First-principles data

HSE06 run on zinc(II) oxide (ZnO), complex of a Zn vacancy and Zn-site Cu (remark: another spin is within 0.1 eV) finished: net magnetic moment of the defect with charge +1 = 4 Bohr magnetons
r2SCAN+rVV10 run on CaMgGeCl6 [P42nm] finished: calculated Eg = 4.10 eV
r2SCAN run on BaMgB2O5 [P2_1/c], at 600 K finished: Λ_median of heat-carrying phonons = 7.4 nm, κ-weighted median phonon speed = 2.3 km s⁻¹, median relaxation time of heat-carrying phonons = 2.4 ps
r2SCAN+rVV10 run on In2HfF6 [P-3m1] finished: basal-plane hole effective mass = 0.22 m₀, hole effective mass along the c axis = 5.4 m₀
r2SCAN run on strontium zinc oxide (SrZnO2) [P3_121], at 300 K finished: Λ_median of heat-carrying phonons = 3.6 nm, κ-weighted median phonon speed = 2.0 km s⁻¹, median relaxation time of heat-carrying phonons = 1.9 ps
MS0 run on U2Cr3Si [P6_3/mmc] (remark: doubtful: it includes the strain energy of another functional's geometry) finished: formation enthalpy = 0.16 eV per atom
HSE06 run on Gd3NbO7 [Cmcm], (001) slab, top layer 2 O, then GdNb, from the bulk band edges finished: surface IP = 5.89 eV
r2SCAN run on TaNbW2B4 [Pmm2] finished: formation enthalpy = -0.64 eV per atom